Calculated properties

- BaCuAs2 in R-3m: r²SCAN (remark: doubtful) mean Fermi speed 5.007 10⁵ m/s
- RbLiYI5 in C2/c: r²SCAN+rVV10 mean Bader effective charge Q_B of Rb 0.85 e, mean Bader effective charge Q_B of Li 0.89 e, mean Bader effective charge Q_B of Y 1.99 e, mean Bader effective charge Q_B of I -0.75 e
- glassy Zr2Al2O7, substitutional P impurity at the Al site, arithmetic mean over sites: r²SCAN (remark: the same calculation in HSE06 failed its lab check; a learned potential made the glass) (2+/+) thermodynamic transition level above the valence band edge 3.37 eV, (+/0) thermodynamic transition level above the valence band edge 2.16 eV, (0/−) thermodynamic transition level above the valence band edge 3.61 eV, (2+/0) thermodynamic transition level above the valence band edge 2.76 eV
- Sr2Au3Zn5 in Ibam: r²SCAN density ρ 8.68 g/cm^3, energy relative to competing phases 17 meV/atom, cohesive energy 2.61 eV per atom, electronic DOS g(E_F) 0.43 per eV per atom
- Ti2VPt in P4/mmm: rev-vdW-DF2 heat of formation -0.55 eV per atom
- SrCaZnAs2 in Cmc2_1, 300 K: r²SCAN+rVV10 lattice thermal conductivity (k_L) 2.6 W/m·K, isotopically pure lattice thermal conductivity 2.7 W/m·K, lattice thermal conductivity κ_L for 100 nm grains 1.9 W/m·K, phonon thermal diffusivity 1.6 mm²/s, volumetric heat capacity at constant volume 1.60 MJ/(m³ K), anharmonic phonon line width in % of frequency (heat-capacity-weighted average) 1.6
- Cd4BeSe5 in I-4, Cd self-interstitial, growth conditions most conducive to defect formation: r²SCAN+rVV10 with HSE06 band edges E_form at the VBM (q = +2) -0.66 eV
- KAu3Te2 in P-3m1: r²SCAN+rVV10 heat of formation -0.32 eV per atom
- C3H5CdCl3N2 in C2/c: r²SCAN+rVV10 EFG V_zz (Cd) -3.07 ×10²¹ V/m², asymmetry parameter of the electric field gradient at Cd 0.59
- HgPSeS2 in P-1: HSE06 calculated bandgap 2.32 eV
- ScIn3GaN5 in R3m, -0.75% isotropic strain within the (0001) plane: r²SCAN frequency of the lowest Γ-point optical mode (negative values denote imaginary frequencies) 50.78 cm^-1
- BiRuSe in P21/c, Cl on Se's site: r²SCAN with HSE06 band edges (remark: further charges may be stable) (+/0) thermodynamic transition level above the valence band edge 0.94 eV, (+/0) thermodynamic transition level below the conduction band edge 0.01 eV
- C10H14Cl2N4O7P2 in C2/c, C vacancy defect, on the 8f position with (x, y, z) = (0.12, 0.17, 0.4): r²SCAN+rVV10 with HSE06 band edges (remark: further charges may be stable) N_unpaired (q = +2) 0.00, N_unpaired (q = 0) 0.00, N_unpaired (q = -1) 1
- Mg8Au3Sn2 in Cmmm: r²SCAN Au 5d PDOS per atom integrated over occupied states 9.8, occupied Au 5d band center relative to the Fermi level -5.09 eV, Sn 5s PDOS per atom integrated over occupied states 1.8, occupied Sn 5s band center relative to the Fermi level -7.49 eV, Sn 5p PDOS per atom integrated over occupied states 4.4, occupied Sn 5p band center relative to the Fermi level -2.18 eV
- NiPdCuIn in Pmmm: r²SCAN density ρ 10.10 g/cm^3, energy relative to competing phases 71 meV/atom, cohesive energy 3.98 eV per atom, electronic DOS g(E_F) 0.26 per eV per atom
- TaCuAl in Amm2: r²SCAN calculated band gap including spin-orbit coupling 0.00 eV